Task: estimate the HSE06 hybrid DFT result for Cd4Hg2SeTe5 [Cm].
Answer: unit-cell volume 823.2 Å³, number of formula units Z 2 and volume per atom 34.30 Å³

Task: estimate the HSE06 hybrid DFT result for BiCuW2O8 [P2/c].
Answer: conventional cell volume (24 atoms) 313.0 Å³

Task: estimate the r2SCAN+rVV10 result for monoclinic Pt1 Se4 Y2 [C2/m, no. 12].
Answer: unit cell volume (Z = 2) 331.5 Å³

Task: estimate the DFT (PBEsol) result for Ti3NbCo8 [R3m].
Answer: volume of the unit cell (hexagonal axes, Z = 3) 428.5 Å³

Q: What does HSE06 hybrid DFT give for Mo3W3Pt2 [C2]?
A: The cell volume V (16 atoms) is 247.8 Å³.

Q: What does optPBE-vdW give for B20 nickel monosilicide?
A: The conventional cell volume is 93.91 Å³, the number of atoms in the cell is 8 and the volume per atom is 11.74 Å³.

Task: estimate the PBE+U result for monoclinic Ca2 Cr1 Nb1 O6 [P21/m, no. 11].
Answer: volume of the unit cell 240.0 Å³ and number of atoms in the cell 20

Task: estimate the r2SCAN+rVV10 result for monoclinic As8 In7 Pd1 S32 [C2, no. 5].
Answer: unit cell volume (Z = 2) 2404 Å³

Task: estimate the EAM (force field) result for monoclinic Co2 Fe3 Ni5 [P2/m, no. 10].
Answer: cell volume V 111.5 Å³, number of atoms in the cell 10 and volume per atom 11.15 Å³

Q: What does MS-PBEl give for tetragonal F1 I1 Rb1 [I4/mmm, no. 139]?
A: The conventional cell volume (12 atoms) is 405.0 Å³.

Task: estimate the PET-OMATPES (a learned potential that was trained on r2SCAN), at its own relaxed structure and not DFT's result for Heusler Pd2HfAl [Fm-3m].
Answer: conventional cell volume 259.8 Å³ and number of atoms in the cell 16

Q: What does CHGNet 0.3.0 (machine-learned potential) give for hexagonal Ca5 O6 Zn1 [P-6m2, no. 187]?
A: The volume of the unit cell (12 atoms) is 192.2 Å³.

Q: What does PET-OMAD-S (machine-learned potential) give for hexagonal Sn1 Ta1 [P-6m2, no. 187]?
A: The unit cell volume (2 atoms) is 55.50 Å³ and the volume per atom is 27.75 Å³.

Q: What does DFT (PBE) give for hexagonal B2 Lu1 Os3 [P6/mmm, no. 191]?
A: The volume of the conventional unit cell (6 atoms) is 79.86 Å³.

Q: What does PET-OMAD-S (machine-learned potential) give for orthorhombic Au1 Hf1 Zn4 [Cmmm, no. 65]?
A: The cell volume V is 185.4 Å³ and the number of formula units Z is 2.

Task: estimate the PET-OMAD-S (machine-learned potential) result for tetragonal Pb2 S3 Se1 Sn2 [I4/mmm, no. 139].
Answer: unit cell volume 406.5 Å³ and number of formula units Z 2